According to r2SCAN+rVV10, LiGeN (space group R-3m, #166) has a magnetic moment of 0.00 μB/formula unit.
According to r2SCAN+U, LiCrGe2O6 (space group C2/c, #15) has a magnetic moment of 3.0 μB/formula unit.
According to r2SCAN+rVV10, CuCrO4 (space group P21/m) has a net magnetic moment per f.u. of 0.00 μ_B.
According to HSE06, Ba2BiVO6 (space group P4/mmm) (remark: another spin order may be lower) has a total spin moment of 1.27 μB/formula unit.
At the r2SCAN level, Hf2MoIn (space group P4/mmm) shows a net magnetic moment per f.u. of 0.00 μ_B.
According to PBE, Ba2RuTaO6 (space group P4/mmm, #123) (remark: another spin order may be lower) has a total spin moment per formula unit of 1.15 μB.
According to r2SCAN+U, La2TiVO6 (space group P21/c) has a M_tot of 0.00 μB per formula unit.
At the r2SCAN level, Mo5Si2 (space group Pm, #6) shows a magnetic moment of 0.00 μB per formula unit.
At the PBE+U level, pyrochlore manganese pyroantimonate shows a magnetic moment of 0.00 μB per formula unit.
At the HSE06+D3 level, Cu4Ge2HI4Br (space group P-3m1, #164) shows a total magnetic moment per formula unit of 0.00 μB.
At the r2SCANh level, NaLi16Tl15Zn16S32 (space group P1, #1) shows a total magnetic moment of 0.00 μB/formula unit.
According to r2SCAN+rVV10, K2HgTiTe4 (space group I-42m, #121) has a net moment per formula unit of 0.00 μB.
At the PW91 level, Ni3Fe (space group Pmmn) shows a net magnetic moment of 4.52 μB/formula unit.
At the r2SCAN level, SrRh4Ga3Ge3 (space group P-6m2, #187) shows a magnetic moment of 0.00 μB per formula unit.
According to PBE, HfCo3P2 (space group P6/mmm, #191) (remark: doubtful; another spin order may be lower) has a total magnetic moment per formula unit of 1.12 μB.
According to r2SCAN+U, MgMn2Cl6 (space group P4_2/mnm, #136) has a magnetic moment of 0.00 μB/formula unit.
At the r2SCAN level, SrPdGa (space group Pnma, #62) shows a total spin moment of 0.00 μB/formula unit.
At the r2SCAN+U level, chromia (Cr2O3) (space group P2_1/c, #14) shows a total magnetic moment of 0.00 μB/formula unit.
At the r2SCAN level, Tl4Al3Ge3O12I (space group P-43n, #218) shows a magnetic moment of 0.00 μB/formula unit.
According to PBE+U, LiCr3Fe2O8 (space group R3m, #160) (remark: other calculations of this phase find no net moment) has a magnetic moment of 9.00 μB/formula unit.
According to PBEsol, FeMn2Pt2Ni4 (space group Immm, #71) (remark: not the ground state) has a total magnetic moment of 10.01 μB/formula unit.
At the r2SCAN level, Ce3ScHf2P6 (space group C2/m, #12) shows a net moment of 0.00 μB/formula unit.
At the r2SCAN level, K2HgZnH4 (space group I-42m, #121) shows a total spin moment per formula unit of 0.00 μB.
According to HSE06, GaAl3O6 (space group Pna2_1, #33) has a total spin moment of 0.00 μB per formula unit.